Simulation summary

With r2SCAN, we obtain for tetragonal CaCu2Ga2 intermetallic (I4/mmm, no. 139) a cell volume V of 174.4 Å³ and a number of atoms in the cell of 10. With optB86b-vdW, we obtain for rhombohedral dibarium nitride (Ba2N) (R-3m, no. 166) a unit cell volume (hexagonal axes) of 303.3 Å³ and a number of atoms in the cell of 9. With PBE, we obtain for Ag2MnSn (Fm-3m) a volume of the conventional unit cell (16 atoms) of 300.0 Å³. Calculations on orthorhombic C1 N1 Rb1 (Pmmn, no. 59) with N12 yield a cell volume of 159.7 Å³ and a number of atoms in the cell of 6. Calculations on tetragonal Rh2Ni3Al10 intermetallic (P4/mmm, no. 123) with PBEsol yield a cell volume (Z = 1) of 233.9 Å³. With r2SCAN, we obtain for tetragonal B1 Cs1 N2 Na2 (I4/mmm, no. 139) a cell volume (Z = 2) of 199.3 Å³. Calculations on tetragonal As1 S1 Th1 (P4/nmm, no. 129) with MACE-MPA-0 (machine-learned potential) yield a unit cell volume (Z = 2) of 134.2 Å³ and a volume per atom of 22.38 Å³. Calculations on tetragonal MgSc5Ni4 intermetallic (P4/mmm, no. 123) with SevenNet-0 (machine-learned potential) yield a unit cell volume (Z = 1) of 174.3 Å³. With MACE-MPA-0 (machine-learned potential), we obtain for B2 TaMo a conventional cell volume (Z = 1) of 33.77 Å³. With r2SCAN+rVV10, we obtain for Au4PCl (P3) a volume of the conventional unit cell (Z = 13) of 1601 Å³ and a volume per atom of 20.53 Å³. Calculations on 2H-tin disulfide with LDA yield a cell volume V (Z = 1) of 65.58 Å³. With PBE, we obtain for tetragonal Sc2TiAlGe (scandium titanium aluminum germanide) (P4mm, no. 99) a unit cell volume (Z = 2) of 189.6 Å³. Calculations on rhombohedral Ba2 Cl1 Cu1 O2 (R-3m, no. 166) with r2SCAN+rVV10 yield a volume of the unit cell (hexagonal axes) of 443.0 Å³ and a number of atoms in the cell of 18. Calculations on tetragonal C2 N4 Zr1 (P4/nbm, no. 125) with r2SCAN+rVV10 yield a unit cell volume of 159.6 Å³ and a number of atoms in the cell of 14. With SCAN, we obtain for orthorhombic Ru5Co3Al8 intermetallic (Pmmm, no. 47) a unit-cell volume (16 atoms) of 198.5 Å³. Calculations on monoclinic Mo1 S1 Se7 W2 Zr1 (Pm, no. 6) with r2SCAN+D3(BJ) yield a conventional cell volume (Z = 1) of 254.5 Å³ and a volume per atom of 21.21 Å³. Calculations on tetragonal Fe2ZnAl intermetallic (I-4m2, no. 119) with PET-OMat-S (machine-learned potential) yield a conventional cell volume of 101.7 Å³, a number of formula units Z of 2 and a volume per atom of 12.72 Å³. With r2SCAN+D3(BJ), we obtain for InBr2Cl (P1) a cell volume of 238.9 Å³ and a number of atoms in the cell of 8. Calculations on hexagonal MgZrTe2 (magnesium zirconium telluride) (P63/mmc, no. 194) with SOGGA11 yield a volume of the conventional unit cell (8 atoms) of 202.3 Å³. With r2SCAN+U+rVV10, we obtain for CoSc2HfO6 (Ibca) a unit cell volume of 939.2 Å³, a number of atoms in the cell of 80 and a volume per atom of 11.74 Å³. Calculations on monoclinic B1 Ga3 N4 (Cm, no. 8) with HSE06 yield a unit cell volume of 158.2 Å³, a number of formula units Z of 2 and a volume per atom of 9.890 Å³. Calculations on cubic TiZn6Rh intermetallic (Fm-3m, no. 225) with PBEsol yield a volume of the unit cell of 442.0 Å³, a number of atoms in the cell of 32 and a volume per atom of 13.81 Å³. Calculations on orthorhombic palladium tetrafluoride (PdF4) (Fdd2, no. 43) with PBEsol yield a conventional cell volume (Z = 8) of 510.3 Å³. With r2SCAN+rVV10, we obtain for trigonal Se1 Te2 Zr2 (P-3m1, no. 164) a cell volume of 133.4 Å³, a number of atoms in the cell of 5 and a volume per atom of 26.68 Å³. With Stillinger-Weber (force field), we obtain for Cd3HgZn2Se6 (P3m1) a cell volume of 311.6 Å³ and a number of formula units Z of 1. Calculations on rhombohedral HfMoS4 (hafnium molybdenum sulfide) (R3m, no. 160) with HSE06+D3(BJ) yield a conventional cell volume (hexagonal axes) of 334.0 Å³, a number of atoms in the cell of 18 and a volume per atom of 18.56 Å³. With r2SCAN, we obtain for orthorhombic MnLi4Au intermetallic (Cmmm, no. 65) (remark: not the ground state) a conventional cell volume of 190.9 Å³ and a number of atoms in the cell of 12. With r2SCAN, we obtain for monoclinic MgAg8In2 intermetallic (C2/m, no. 12) a volume of the unit cell (22 atoms) of 400.8 Å³. With r2SCAN, we obtain for tetragonal HfZrAg intermetallic (I4mm, no. 107) a volume of the unit cell (Z = 2) of 125.0 Å³. With LDA, we obtain for tetragonal HfV5Cr2 intermetallic (I4/mmm, no. 139) a unit cell volume of 207.2 Å³ and a number of formula units Z of 2. With MACE-MPA-0 (machine-learned potential), we obtain for monoclinic In4CuO7 (indium copper oxide) (C2/m, no. 12) a volume of the unit cell (Z = 2) of 341.0 Å³ and a volume per atom of 14.21 Å³. With SevenNet-l3i5 (machine-learned potential), we obtain for Hf3TiO8 (Immm) a cell volume (24 atoms) of 293.1 Å³ and a volume per atom of 12.21 Å³.